Computed values

Compound & Space group & Theory & r2SCAN band gap with spin-orbit coupling [eV] \\
\hline
C$_{9}$H$_{14}$BrNO & Cc & r2SCAN with spin–orbit coupling & 3.68 \\
C$_{11}$H$_{9}$ClN$_{4}$OS$_{2}$ & P$\bar{1}$ & r2SCAN with spin–orbit coupling & 2.89 \\